Simulation summary

DFT-PBEsol gives HfSnO4 [P21/m] a unit cell volume of 138.3 Å³ and a number of formula units Z of 2.
SevenNet-0 (machine-learned potential) gives MoCo₂Ni [Fmmm] a volume of the conventional unit cell of 189.2 Å³, a number of atoms in the cell of 16 and a volume per atom of 11.82 Å³.
rev-vdW-DF2 predicts that NaSnAs [P6₃mc] has a unit-cell volume (6 atoms) of 164.8 Å³.
DFT-r2SCAN predicts that Hf₃Ta₂Si₃B [P6₃/mcm] has a unit cell volume (18 atoms) of 282.8 Å³.
MACE-MPA-0 (machine-learned potential) gives CrV₂Te₄ [C2/m] a unit cell volume (Z = 2) of 334.1 Å³ and a volume per atom of 23.87 Å³.
vdW-DF3-opt2 gives beta-GaS [P6₃/mmc] a volume of the conventional unit cell of 174.1 Å³, a number of formula units Z of 4 and a volume per atom of 21.76 Å³.
AFQMC predicts that GaP has a cell volume (8 atoms) of 160.7 Å³ and a volume per atom of 20.09 Å³.
DFT-HSE06 gives CsISO₂ [Cm] a cell volume of 292.9 Å³ and a number of atoms in the cell of 10.
DFT (LDA) predicts that ThCr2Si2-type ScCo₂Si₂ has a unit cell volume of 128.6 Å³ and a number of formula units Z of 2.
DFT-HSE06 predicts that MgLaMn₂Al [F222] (remark: doubtful) has a conventional cell volume of 480.5 Å³ and a number of formula units Z of 4.
DFT-PBE predicts that Cs₄SrSb₂ [I4̄2d] has a volume of the conventional unit cell (Z = 4) of 1705 Å³.
DFT-PBE gives ordered Zr₀.₇₅Ti₀.₂₅O₂ [Amm2] a unit cell volume of 270.1 Å³, a number of atoms in the cell of 24 and a volume per atom of 11.26 Å³.